Simulation summary

| crystal | symmetry | functional | remark | result |
|---|---|---|---|---|
| La2FeMoO6 | P2_1/c, no. 14 | HSE06 | - | magnetic moment 0.80 μ_B/atom |
| P3112 V6C5(0001) on P63/mmc WS2(0001) | - | r2SCAN+rVV10 | this method failed a lab check: work of separation | separation work 0.44 J/m2 |